Simulation summary

[DFT-r2SCAN] Ru₃CrTa₆ in #11: electron occupation of the 5d subshell per tantalum atom = 3.9, band center ε_5d − EF of occupied Ta states = -2.76 eV, electron occupation of the 3d subshell per chromium atom = 5.2, band center ε_3d − EF of occupied Cr states = -1.67 eV, electron occupation of the 4d subshell per ruthenium atom = 7.3, band center ε_4d − EF of occupied Ru states = -3.37 eV
[DFT-r2SCAN] Ir₂CoFe in #123: electron occupation of the 3d subshell per iron atom = 6.5, band center ε_3d − EF of occupied Fe states = -3.61 eV, electron occupation of the 3d subshell per cobalt atom = 7.6, band center ε_3d − EF of occupied Co states = -3.02 eV, electron occupation of the 5d subshell per iridium atom = 8.1, band center ε_5d − EF of occupied Ir states = -3.36 eV
[DFT-r2SCAN] GaPdV₆ in #200: electron occupation of the 3d subshell per vanadium atom = 3.9, band center ε_3d − EF of occupied V states = -1.58 eV, electron occupation of the 4d subshell per palladium atom = 9.1, band center ε_4d − EF of occupied Pd states = -4.51 eV, electron occupation of the 4s subshell per gallium atom = 1.2, band center ε_4s − EF of occupied Ga states = -7.43 eV
[DFT-r2SCAN] GaIr₄Zr₂Si₃ in #115: electron occupation of the 4d subshell per zirconium atom = 2.9, band center ε_4d − EF of occupied Zr states = -2.53 eV, electron occupation of the 5d subshell per iridium atom = 8.1, band center ε_5d − EF of occupied Ir states = -3.62 eV, electron occupation of the 4s subshell per gallium atom = 1.1, band center ε_4s − EF of occupied Ga states = -7.80 eV